Computed values

Ga2Mg4Sr (No. 65) / r2SCAN / interband ε2 (0.5 eV) 49 / interband ε2 (0.75 eV) 39 / interband ε2 (1 eV) 29 / interband ε2 (1.25 eV) 23 / interband ε2 (1.5 eV) 22 / interband ε2 (2 eV) 20
BiC2Hf4Sb (No. 187) / r2SCAN / interband ε2 (3 eV) 12 / interband ε2 (5 eV) 12
NNb3 (No. 62) / r2SCAN / interband ε2 (3 eV) 20 / interband ε2 (5 eV) 12
B1 LaTe / r2SCAN+rVV10 / interband ε2 (3 eV) 1.7 / interband ε2 (5 eV) 9.5
InLaMg2Pt (No. 107) / r2SCAN / interband ε2 (3 eV) 9.3 / interband ε2 (5 eV) 5.1
Sn2TaTi5 (No. 115) / r2SCAN / interband ε2 (3 eV) 14 / interband ε2 (5 eV) 7.3
La3Ni4Sn2 (No. 12) / r2SCAN / interband ε2 (3 eV) 13 / interband ε2 (5 eV) 7.6
FeHf2Mn (No. 123) / r2SCAN / interband ε2 (3 eV) 14 / interband ε2 (5 eV) 11
Al2MgY2 (No. 65) / r2SCAN / interband ε2 (0.5 eV) 28 / interband ε2 (0.75 eV) 17 / interband ε2 (1 eV) 21 / interband ε2 (1.25 eV) 25 / interband ε2 (1.5 eV) 29 / interband ε2 (2 eV) 18
NbPt2Zn (P4/mmm) / r2SCAN / interband ε2 (3 eV) 16 / interband ε2 (5 eV) 11
Y3Ir2In4 (P-6) / r2SCAN / interband ε2 (3 eV) 13 / interband ε2 (5 eV) 7.9
Au11BaZn (No. 12) / r2SCAN / interband ε2 (3 eV) 7.8 / interband ε2 (5 eV) 5.3
BGa2Mg3Rh3 (No. 189) / r2SCAN / interband ε2 (0.5 eV) 61 / interband ε2 (0.75 eV) 60 / interband ε2 (1 eV) 33 / interband ε2 (1.25 eV) 31 / interband ε2 (1.5 eV) 27 / interband ε2 (2 eV) 20
FeHfNi4 (No. 216) / r2SCAN / interband ε2 (3 eV) 16 / interband ε2 (5 eV) 7.4
BiMg6Zr (No. 38) / r2SCAN / interband ε2 (3 eV) 17 / interband ε2 (5 eV) 3.6
K3LuB24 (Amm2) / r2SCAN / interband ε2 (3 eV) 5.3 / interband ε2 (5 eV) 6.4